First-principles data

| Crystal | Symmetry | Theory | Remark | Result |
|---|---|---|---|---|
| CaH2 | P42/mnm | DFT-PBE | - | conventional cell volume (6 atoms) 94.41 Å³; volume per atom 15.74 Å³ |
| PtCo2Mo | I4/mmm | EAM (force field) | doubtful | unit-cell volume (Z = 2) 104.8 Å³ |
| MoCu2Ga4 | I4/mmm | DFT-r2SCAN | - | cell volume (Z = 2) 213.4 Å³ |
| CdPb3Se2Te2 | R-3m | DFT-PBEsol | - | conventional cell volume (hexagonal axes) 698.0 Å³; number of formula units Z 3 |
| CrMnCuAu | I-4m2 | DFT-r2SCAN | - | unit cell volume (Z = 2) 116.4 Å³ |
| PtNbTe4 | C2/m | vdW-DF2 | doubtful: it relaxed to a cell whose proportions differ from the given one's by over 8% | volume of the unit cell (Z = 2) 387.7 Å³; volume per atom 32.31 Å³ |
| La3Se4 | I-43d | r2SCAN+D4 | - | unit-cell volume 746.5 Å³; number of atoms in the cell 28 |
| SnNa2Cl6 | Pnnm | DFT-HSE06 | - | unit cell volume 517.9 Å³; number of formula units Z 2; volume per atom 28.77 Å³ |